1. wurtzite InAs: GFN1-xTB (tight binding) volume of the unit cell (4 atoms) 112.4 Å³, volume per atom 28.11 Å³
2. Cu2 Ga1 In1 O4 in C2/m: DFT (LDA) volume of the conventional unit cell 193.3 Å³, number of atoms in the cell 16
3. In2 Pt2 Rh1 Sn1 Y3 in Amm2: DFT-r2SCAN cell volume V (18 atoms) 385.4 Å³, volume per atom 21.41 Å³
4. I6 Pd1 Ra1 in R-3m: LAK volume of the conventional unit cell (hexagonal axes) 1013 Å³, number of formula units Z 3
5. F4 Nb1 O1 Tl1 in C2: DFT-PBEsol volume of the unit cell 285.7 Å³, number of formula units Z 2
6. TaMoNiPt in Pmmm: PET-OMat-S (machine-learned potential) volume of the conventional unit cell (4 atoms) 59.52 Å³
7. Sr2La2O5 in Cc: DFT-HSE06 volume of the unit cell (Z = 4) 563.8 Å³
8. Al1 La1 Mg1 Pd2 in I-4m2: DFT-HSE06 cell volume 207.1 Å³, number of atoms in the cell 10, volume per atom 20.71 Å³
9. Cm3SiS6Cl in P21: DFT-r2SCAN conventional cell volume (22 atoms) 496.5 Å³
10. Ag4 Hf1 in I4/mmm: DFT (LDA) volume of the conventional unit cell (10 atoms) 169.7 Å³, volume per atom 16.97 Å³
11. As2 Cd2 Sr1 in P-3m1: DFT-PBEsol cell volume 124.9 Å³, number of atoms in the cell 5
12. anti-CdCl2-type Y2C: r2SCAN+rVV10 volume of the unit cell (hexagonal axes, Z = 3) 206.5 Å³
13. Fe4 H3 O8 in P1: r2SCAN+U cell volume 148.9 Å³, number of formula units Z 1, volume per atom 9.930 Å³
14. As1 Ca1 Cd2 Sb1 in P3m1: optPBE-vdW cell volume (Z = 1) 137.0 Å³
15. rock-salt NbC: DFT-PBEsol volume of the conventional unit cell (8 atoms) 87.71 Å³, volume per atom 10.96 Å³
16. Al1 Pd3 in Pm-3m: DFT-r2SCAN conventional cell volume (Z = 1) 58.17 Å³, volume per atom 14.54 Å³